formula	method	magnetic moment [μB per formula unit]
roaldite (tetrairon nitride)	r2SCAN-L	10.3